Calculated properties

Within HSE06, a tin atom occupying a gallium lattice site next to a germanium atom occupying a gallium lattice site (SnGa–GeGa) in beta-gallium sesquioxide (C2/m) (remark: at or just beyond a band edge in HSE06) is found to have an ε(0/+2) − Ev of 4.30 eV and an Ec − ε(0/+2) of -0.11 eV.

Hydrogen in an interstitial position (H_i) in half-Heusler TbPtSb was studied in r²SCAN with HSE06 band edges (remark: 4f levels left out), where its ε(-1/+1) − Ev equals 0.25 eV and its Ec − ε(-1/+1) equals 0.56 eV.

Within HSE06, an indium atom occupying a cadmium lattice site (InCd) in Cd3BeSe4 (P-43m) is found to have an ε(0/+1) − Ev of 2.10 eV and an Ec − ε(0/+1) of 0.02 eV.

Within PBE0, a zinc atom occupying a tin lattice site next to a nitrogen atom occupying an oxygen lattice site (ZnSn–NO) in rutile tin(IV) oxide is found to have an ε(+2/+3) − Ev of 2.05 eV, an ε(0/+2) − Ev of 2.60 eV and an ε(-2/0) − Ev of 2.62 eV.

A missing lanthanum atom (VLa) in SrLaAsSe (R3m) was studied in r²SCAN+rVV10 with HSE06 band edges, where its ε(+2/+3) − Ev equals 0.15 eV, its Ec − ε(+2/+3) equals 1.22 eV, its ε(+1/+2) − Ev equals 0.60 eV, its Ec − ε(+1/+2) equals 0.77 eV, its ε(-3/+1) − Ev equals 0.85 eV and its Ec − ε(-3/+1) equals 0.51 eV.

Cl on O's site next to Zn on Cu's site in Cu2O (Pn-3m) was studied in HSE06 (remark: the host may rearrange around Cl_O–Zn_Cu(-1)), where its ε(-1/0) − Ev equals 1.51 eV and its Ec − ε(-1/0) equals 0.52 eV.

A carbon vacancy (VC) in cubic diamond (carbon) was studied in HSE06, where its ε(-2/-1) − Ev equals 4.88 eV and its Ec − ε(-2/-1) equals 0.43 eV.

Sc on Zr's site next to Ti on Zr's site in monoclinic ZrO2 (P21/c) was studied in HSE06 (remark: the host may rearrange around Sc_Zr–Ti_Zr(+1); the host may rearrange around Sc_Zr–Ti_Zr(+2)), where its ε(+1/+2) − Ev equals 0.32 eV and its Ec − ε(+1/+2) equals 4.89 eV.

Within r2SCAN, Fe on In's site in amorphous In2O3 (mean over sites) (remark: the same calculation in HSE06 failed its lab check; a learned potential made the glass) is found to have an ε(0/+1) − Ev of 0.76 eV.

A gallium atom occupying a germanium lattice site (GaGe) in FeSi-type RuGe was studied in DD-RSH-CAM, where its ε(-1/0) − Ev equals 0.00 eV and its Ec − ε(-1/0) equals 0.35 eV.

An aluminum atom occupying a germanium lattice site (AlGe) in lutetium digermanate (Lu2Ge2O7) (P-1) (site 2i at 0.3 0.33 0.73) was studied in HSE06 (remark: further charges may be stable), where its ε(0/+1) − Ev equals 0.52 eV, its Ec − ε(0/+1) equals 4.79 eV, its ε(-1/0) − Ev equals 0.77 eV and its Ec − ε(-1/0) equals 4.53 eV.

Within PBE0, a nitrogen atom occupying an oxygen lattice site next to a silver atom occupying a zinc lattice site (NO–AgZn) in wurtzite zinc monoxide (P63mc) is found to have an ε(+2/+3) − Ev of 0.62 eV, an ε(0/+2) − Ev of 1.33 eV and an ε(-1/0) − Ev of 1.63 eV.